Computed values

crystal  space group  case  functional  magnetization M [μB/atom]
CoNi3Al2  Cm  -  OFR2  0.22
CuWO3F2  P2_1/m  -  r2SCAN  0.00
Bi2NiO6  P4_2/mnm  -  HSE06  0.00
Fe2Mn3Ni  C2/m  cell parameters taken from Fe2Pd3Ni  rVV10  1.95
Cd4Te3Se  P-43m  -  r2SCAN+rVV10  0.00
SrAu3Ge  P4/nmm  -  r2SCAN  0.00
Ni2HgIn  Fm-3m  -  PBEsol  0.00
Sr8Sb5Cl  I-4  -  r2SCAN+rVV10  0.00
B14Se5  Cmcm  -  r2SCAN+rVV10  0.00
RbLaSe4  P4/nbm  -  r2SCAN+rVV10  0.00
HfFe5  F-43m  +1% equibiaxial strain in (001)  LDA  1.54
Na3Ni2HfO6  C2/m  -  r2SCAN+U  0.00
D019 ZrNi3  P63/mmc  -  r2SCAN  0.00
K4U3NbO12  Im-3m  -  r2SCAN+U  0.00
Li2NbCl6  Pnnm  -  r2SCAN  0.00
Na2ZnGeS4  I-4  -  r2SCAN+rVV10  0.00